First-principles data

r²SCAN gives SrRhSi$_{2}$ (R-3m) a maximum ρλ over the transport axes of 26.8 ×10⁻¹⁶ Ω m².

r²SCAN predicts that TaNbMoRh (P4mm) has a DOS at E$_{F}$ with SOC of 0.74 per eV per atom.